| Compound | Space group | Case | Method | Remark | Result | measured |
|---|---|---|---|---|---|---|
| Sc on BP(110) | - | - | r²SCAN | - | γ_int -2.26 J m⁻² | - |
| AlNb2Sc | P4/mmm, #123 | - | r²SCAN | - | L* (CIELAB colour) 80; CIELAB a* 2; color parameter b* 0.00; C* value in CIELAB color space 2 | - |
| INa | Fm-3m, #225 | - | GGA-PBE | - | elastic tensor component C33 29.6 GPa; elastic tensor component C44 7.0 GPa; elastic tensor component C66 7.0 GPa | C44 7.3 GPa (NaCl type, single crystal, 298 K) |
| Ba12InPd6 | Im-3, #204 | - | r²SCAN | - | net spin moment 0.16 μB/atom | - |
| STaTe | P2_1/m, #11 | - | Ziman's formula (on r2SCAN's electron-phonon coupling, with PBEsol's spin-orbit correction) | - | relative temperature coefficient of the electron-phonon resistivity, d(ln ρ)/dT, at room temperature 0.352 % per K | - |
| Fe2RuIr9 | P4/mmm | - | r²SCAN | - | Bader partial charge averaged over Fe sites 0.91 e; Bader partial charge averaged over Ru sites 0.42 e; Bader partial charge averaged over Ir sites -0.25 e | - |
| Sc2Se6Tl3Y | C2/m, #12 | - | r2SCAN+rVV10 | - | E_form -1.50 eV per atom | - |
| CuMgO7P2 | C2, #5 | - | r2SCAN shifted to the HSE06 gap | - | refractive index in the long-wavelength limit 1.68; electronic dielectric constant 2.81; real refractive index (589 nm) 1.70; zero-frequency electronic birefringence Δn(0) 0.090; refractive-index anisotropy at 589 nm 0.106; νd 39 | - |
| Co2GaY3 | P4/mmm, #123 | biaxially strained by -0.75% in the (001) plane | PBEsol+DMFT | - | maximum dynamically screened moment of a d shell in the paramagnetic state 0.590 μ_B; largest instantaneous d-shell moment m_inst 1.534 μ_B; m*/m_band 2.161 | - |
| permingeatite (Cu3SbSe4) | - | - | r²SCAN | - | ρ × λ (worst axis) 73.3 ×10⁻¹⁶ Ω m² | - |
| CoCs3O4 | Pnma, #62 | - | r2SCAN+U | - | net spin moment 0.50 μB/atom | - |
| AlHfMn | Amm2, #38 | - | PBEsol+DMFT at 600 K with a fixed double counting | - | DMFT magnetic-ion character of the band-edge states (lesser of the two edge values, 0 if there is no gap or a broad band defines it) 0.00 %; average long-lived magnetic moment of the Mn atoms from DMFT 1.72 μ_B | - |
| a-Hf0.9Sc0.1O1.95/single-layer MoS2 | - | - | r2SCAN with hybrid band edges | a learned potential made the glass; this method failed its lab check | electron tunneling barrier 2.398 eV; hole tunneling barrier 1.575 eV | - |
| La4RhGe | C2/c | - | r²SCAN | - | unscreened free-carrier plasma energy ħω_p 2.22 eV; smallest principal value of unscreened ħω_p 1.85 eV; position of the lowest plasmon resonance 9.76 eV; plasmonic quality factor −ε1/ε2 at 633 nm 0.02; solar absorptivity of the opaque material 42 %; luminous transmittance T_lum for a 10 nm thin film 23 % | - |
| F2RuS | Pc, #7 | - | r2SCAN+rVV10 | the magnetic order is undecided | max. atomic moment 1.07 μ_B; μ0M 0.10 T; modulus of the electron spin polarization P(EF) 55 %; energetic preference for ferromagnetism over the lowest-lying alternative ordering -1 meV per magnetic atom | - |
| AgErPb | P-62m, #189 | - | HSE | - | Seebeck coefficient Sa of the undoped material at room temperature -1 uV/K; Seebeck coefficient Sa of the undoped material at 600 K 8 uV/K; Seebeck coefficient Sa of the undoped material at 900 K 23 uV/K; intrinsic Seebeck coefficient along the c axis at room temperature -20 uV/K; intrinsic Seebeck coefficient along the c axis at 600 K -27 uV/K; intrinsic Seebeck coefficient along the c axis at 900 K -24 uV/K | - |
| Ba2LaWO6 | P21/c | - | r2SCAN+U | - | T_MFA 9.7 K; Curie–Weiss θ 9.7 K | - |
| AuS2Te3Y6 | C2/m, #12 | - | r2SCAN+rVV10 | - | optical dielectric constant (real part, 633 nm) 0.13; imaginary part of the relative permittivity at 633 nm 7.8 | - |
| CCa4N4 | Pnma, #62 | T/K = 300 | r²SCAN | - | frequency at which the normalised accumulated lattice thermal conductivity reaches 50% 87 cm⁻¹; frequency at which the normalised accumulated lattice thermal conductivity reaches 90% 248 cm⁻¹ | - |
| TiSiO4 | Cmmm | - | GGA-PBEsol | doubtful | average electronic part of the relative permittivity 5.714; static refractive index n(0) averaged over directions 2.390 | - |
| C7H8N2O8 | P-1, #2 | - | r2SCAN+rVV10 shifted to the HSE06 gap | - | refractive index in the long-wavelength limit 1.71; electronic dielectric constant 2.94; real refractive index (589 nm) 1.75; zero-frequency electronic birefringence Δn(0) 0.349; refractive-index anisotropy at 589 nm 0.391; νd 26 | - |
| Ba2Ga2O5 | Imma | - | r²SCAN | - | m*h,a 0.71 m₀; effective mass of holes in the c direction 9.9 m₀ | - |
| Ru2Y3Zn9 | Immm, #71 | - | r²SCAN | - | elastic modulus c11 175 GPa; elastic modulus c12 52.2 GPa; elastic modulus c13 72.4 GPa; elastic modulus c22 136 GPa; elastic modulus c23 72.0 GPa; elastic modulus c33 138 GPa | - |
| C2MoTaV | R3m, #160 | (11-20)-oriented surface, 6.0 Å thick film | HSE | - | electron work function 3.83 eV | - |